compound; space group; method; result
CrFe2O4; Imma; r²SCAN; net magnetic moment 3.3 μB per formula unit
MnCoNi4; Pmmm; AM05; magnetic moment 7.01 μB/formula unit